Computed values

Cu2TiSe3 (C2/m) by r²SCAN shifted to the HSE06 gap => principal refractive index at 589 nm (axis inclined 18° to c) 3.80, RI at 589 nm (along b) 3.84, refractive index n at 13° from [100] (λ = 589 nm) 4.23
Ta2NbAsB2 (Amm2), keeping the Ta2NbAsP2 lattice by PET-OMAD-S (machine-learned potential) => minimum optical phonon frequency ω_min at the Γ point (imaginary modes negative) 44.04 cm⁻¹
CoNiPd3 (P21/m) by r²SCAN + spin-orbit coupling => total spin magnetisation (μ₀M_spin) 0.67 T
Hg2Sb12Se7Te14 (R3), well-separated dopants by PBEsol+D3(BJ) (remark: doubtful: it includes the strain energy of another functional's geometry) => energy of the pair relative to the two isolated defects -0.078 eV
CdMgSeTe (R3m) by LDA => θD from elastic constants 182.4 K
MgAgAl2 (Cmcm) by r²SCAN => free-carrier plasma energy without interband screening 6.34 eV, lowest principal unscreened plasma frequency 5.34 eV, first (lowest) plasmon energy 12.81 eV, −ε1/ε2 at 633 nm 0.20, solar absorptance at zero transmittance 31 %, visible light transmittance of a 10 nm film 13 %
geikielite (MgTiO3) (R-3), Mg migration by the vacancy mechanism, charge: 2, path: the easiest that leads in all three directions by r²SCAN on a learned potential's paths => 3D migration barrier 1.12 eV
CuAuIn (Imma) by r²SCAN => cell volume per atom 17.4 Å3/atom